{"compound": "NSnTi5", "space_group": "Immm", "method": "r²SCAN", "energy above the ground-state hull [meV/atom]": 107, "cohesive energy [eV atom⁻¹]": 5.21, "electronic DOS g(EF) [per eV per atom]": 0.51, "unrenormalised electronic heat capacity coefficient [mJ/(mol K²)]": 8.40, "theoretical density [g cm⁻³]": 5.75, "formation energy E_f calculated with spin–orbit coupling (SOC) [eV atom⁻¹]": -0.714}
{"compound": "HfIn4Mg2", "space_group": "Cmmm", "method": "r²SCAN", "energy above the ground-state hull [meV/atom]": 53, "cohesive energy [eV atom⁻¹]": 2.91, "electronic DOS g(EF) [per eV per atom]": 0.36, "unrenormalised electronic heat capacity coefficient [mJ/(mol K²)]": 5.95, "theoretical density [g cm⁻³]": 6.78, "formation energy E_f calculated with spin–orbit coupling (SOC) [eV atom⁻¹]": -0.143}
{"compound": "Bi2In2Pd3", "space_group": "R-3m", "method": "r2SCAN+rVV10", "energy above the ground-state hull [meV/atom]": 54, "cohesive energy [eV atom⁻¹]": 3.76, "electronic DOS g(EF) [per eV per atom]": 0.39, "unrenormalised electronic heat capacity coefficient [mJ/(mol K²)]": 6.44, "theoretical density [g cm⁻³]": 10.63, "formation energy E_f calculated with spin–orbit coupling (SOC) [eV atom⁻¹]": -0.357}
{"compound": "SnTaV2", "space_group": "Cmcm", "system": "-2.25% biaxial strain in the (001) plane", "method": "PBEsol+DMFT", "Sommerfeld coefficient [mJ/(mol K²)]": 13.092}
{"compound": "CuLa2Te4", "space_group": "P21/m", "experimental value": "Cu0.5LaTe2 (alloy, orthorhombic, Pbcm): density 6.84 g/cm³ (X-ray density)", "method": "r2SCAN+rVV10", "energy above the ground-state hull [meV/atom]": 34, "cohesive energy [eV atom⁻¹]": 4.60, "electronic DOS g(EF) [per eV per atom]": 0.11, "unrenormalised electronic heat capacity coefficient [mJ/(mol K²)]": 1.89, "theoretical density [g cm⁻³]": 6.71, "formation energy E_f calculated with spin–orbit coupling (SOC) [eV atom⁻¹]": -1.367}
{"compound": "Al2Fe4HfTi", "space_group": "P4/mmm", "system": "1 + 1 superlattice", "method": "PBEsol+DMFT", "Sommerfeld coefficient [mJ/(mol K²)]": 48.656}
{"compound": "Ge12InNi4Yb7", "space_group": "P4/m", "method": "r²SCAN", "energy above the ground-state hull [meV/atom]": 13, "cohesive energy [eV atom⁻¹]": 4.05, "electronic DOS g(EF) [per eV per atom]": 0.87, "unrenormalised electronic heat capacity coefficient [mJ/(mol K²)]": 49.0, "theoretical density [g cm⁻³]": 9.03, "formation energy E_f calculated with spin–orbit coupling (SOC) [eV atom⁻¹]": -0.662}
{"compound": "Ca2Co4Si2GeSb", "space_group": "Amm2", "method": "PBEsol+DMFT", "Sommerfeld coefficient [mJ/(mol K²)]": 18.32}
{"compound": "SrTiSb", "space_group": "I4/mmm", "system": "+0.5% biaxial strain in the (110) plane", "method": "PBEsol+DMFT", "Sommerfeld coefficient [mJ/(mol K²)]": 13.773}
{"compound": "Zr2Ti5Ni2Al", "space_group": "P4/mbm", "method": "r²SCAN", "energy above the ground-state hull [meV/atom]": 72, "cohesive energy [eV atom⁻¹]": 5.00, "electronic DOS g(EF) [per eV per atom]": 0.88, "unrenormalised electronic heat capacity coefficient [mJ/(mol K²)]": 20.8, "theoretical density [g cm⁻³]": 5.49}
{"compound": "Ge6HgIn14S28", "space_group": "P-1", "method": "r2SCAN, harmonic", "high-to-low edge ratio of the lowest-lying vibrational band gap at the r2SCAN level (1 if no gap opens)": 1, "zero-point energy EZP from r2SCAN phonons [meV/atom]": 32.3, "r²SCAN-calculated S_vib at 298 K [J/(mol K)]": 1725}
{"compound": "AgIn2 (In → Sn substitution at 2 of 16 In sites)", "method": "r²SCAN", "excess volume relative to the pure elements [%]": -3.72, "formation energy (E_form) [eV/atom]": -0.0343, "E_hull (compound itself excluded from the hull) [eV/atom]": 0.0067}
{"compound": "Pd3Te2", "space_group": "Cmcm", "method": "PBEsol+DMFT", "remark": "doubtful: the k-mesh, or the interpolation on it, may be too coarse", "Sommerfeld coefficient [mJ/(mol K²)]": 8.270}
{"compound": "HfNb2Se6", "space_group": "C2/m", "system": "two-dimensional (2D) nanosheet, 1 layer", "method": "PBEsol+DMFT", "Sommerfeld coefficient [mJ/(mol K²)]": 19.332}
{"compound": "CuFe3O12Sr4", "space_group": "Im-3m", "method": "r2SCAN+U", "energy above the ground-state hull [meV/atom]": 41, "electronic DOS g(EF) [per eV per atom]": 0.33, "unrenormalised electronic heat capacity coefficient [mJ/(mol K²)]": 15.6, "theoretical density [g cm⁻³]": 5.64}
{"compound": "Ga2Ti3V3", "space_group": "Pmm2", "method": "r²SCAN", "energy above the ground-state hull [meV/atom]": 47, "cohesive energy [eV atom⁻¹]": 4.51, "electronic DOS g(EF) [per eV per atom]": 0.85, "unrenormalised electronic heat capacity coefficient [mJ/(mol K²)]": 16.00, "theoretical density [g cm⁻³]": 5.96}
{"compound": "Ag5AlMg4", "space_group": "P4/mmm", "method": "r²SCAN", "energy above the ground-state hull [meV/atom]": 18, "cohesive energy [eV atom⁻¹]": 2.65, "electronic DOS g(EF) [per eV per atom]": 0.25, "unrenormalised electronic heat capacity coefficient [mJ/(mol K²)]": 6.0, "theoretical density [g cm⁻³]": 6.26}
{"compound": "CoMg2Sc2", "space_group": "I4/mmm", "system": "at 4 GPa", "method": "PBEsol+DMFT", "Sommerfeld coefficient [mJ/(mol K²)]": 12.085}
{"compound": "antiperovskite Ca3GeN", "method": "r2SCAN, harmonic", "high-to-low edge ratio of the lowest-lying vibrational band gap at the r2SCAN level (1 if no gap opens)": 1, "zero-point energy EZP from r2SCAN phonons [meV/atom]": 36.7, "r²SCAN-calculated S_vib at 298 K [J/(mol K)]": 157.0}
{"compound": "Al2CoSi", "space_group": "P63/mmc", "method": "PBEsol+DMFT", "Sommerfeld coefficient [mJ/(mol K²)]": 4.324}
{"compound": "Ag7Co", "space_group": "Fm-3m", "system": "on the lattice of CoPd7", "method": "PBEsol+DMFT", "Sommerfeld coefficient [mJ/(mol K²)]": 49.376}
{"compound": "Co2Nb", "space_group": "P63/mmc", "system": "-1% uniaxial strain along [0001]", "experimental value": "unstrained Co2Nb (MgCu2 type, Fd-3m): Sommerfeld coefficient 18.9 mJ/(mol K²)", "method": "PBEsol+DMFT", "Sommerfeld coefficient [mJ/(mol K²)]": 16.380}
{"compound": "Al6ScTi", "space_group": "P4/mmm", "method": "PBEsol+DMFT", "Sommerfeld coefficient [mJ/(mol K²)]": 6.512}
{"compound": "Co3Ru", "space_group": "P-3m1", "method": "PBEsol+DMFT", "Sommerfeld coefficient [mJ/(mol K²)]": 57.40}
{"compound": "MgSe (magnesium selenide)", "space_group": "R3m", "experimental value": "MgSe (rock salt, Fm-3m): heat capacity 47.98 J/(mol K) (298 K)", "method": "r2SCAN+rVV10", "heat capacity at constant volume (50 K) [J/(mol K)]": 14.2, "heat capacity at constant volume (100 K) [J/(mol K)]": 28.0, "heat capacity at constant volume (200 K) [J/(mol K)]": 41.4, "heat capacity at constant volume (298 K) [J/(mol K)]": 45.8, "heat capacity at constant volume (600 K) [J/(mol K)]": 48.8, "heat capacity at constant volume (1000 K) [J/(mol K)]": 49.4}
{"compound": "Ni2Zn3In", "space_group": "P6/mmm", "method": "r²SCAN", "energy above the ground-state hull [meV/atom]": 88, "cohesive energy [eV atom⁻¹]": 2.82, "electronic DOS g(EF) [per eV per atom]": 0.45, "unrenormalised electronic heat capacity coefficient [mJ/(mol K²)]": 6.36, "theoretical density [g cm⁻³]": 8.36}
{"compound": "Ag4SnZn5", "space_group": "Immm", "method": "r²SCAN", "energy above the ground-state hull [meV/atom]": 79, "cohesive energy [eV atom⁻¹]": 2.18, "electronic DOS g(EF) [per eV per atom]": 0.28, "unrenormalised electronic heat capacity coefficient [mJ/(mol K²)]": 6.5, "theoretical density [g cm⁻³]": 8.47, "formation energy E_f calculated with spin–orbit coupling (SOC) [eV atom⁻¹]": 0.033}
{"compound": "BaCu3O4", "space_group": "Cmmm", "system": "+4.5% uniaxial strain along [001]", "method": "PBEsol+DMFT", "Sommerfeld coefficient [mJ/(mol K²)]": 24.800}
{"compound": "C3HfTa2V", "space_group": "R3m", "method": "PBEsol+DMFT", "Sommerfeld coefficient [mJ/(mol K²)]": 19.971}
{"compound": "BBrCl4La4", "space_group": "C2/m", "method": "r2SCAN+rVV10", "energy above the ground-state hull [meV/atom]": 39, "cohesive energy [eV atom⁻¹]": 4.93, "electronic DOS g(EF) [per eV per atom]": 0.46, "unrenormalised electronic heat capacity coefficient [mJ/(mol K²)]": 10.9, "theoretical density [g cm⁻³]": 4.36}
{"compound": "Hf2Si", "space_group": "P63/mmc", "experimental value": "Hf2Si (Al2Cu type, I4/mcm): density 11.49 g/cm³; Hf2Si (I4/mcm): formation enthalpy -190 kJ/mol (298 K)", "method": "r²SCAN", "energy above the ground-state hull [meV/atom]": 299, "cohesive energy [eV atom⁻¹]": 6.29, "electronic DOS g(EF) [per eV per atom]": 0.26, "unrenormalised electronic heat capacity coefficient [mJ/(mol K²)]": 1.83, "theoretical density [g cm⁻³]": 11.71, "formation energy E_f calculated with spin–orbit coupling (SOC) [eV atom⁻¹]": -0.490}
{"compound": "B2Co2Tb", "space_group": "I4/mmm", "method": "PBEsol+DMFT", "remark": "not the ground state", "Sommerfeld coefficient [mJ/(mol K²)]": 3.960}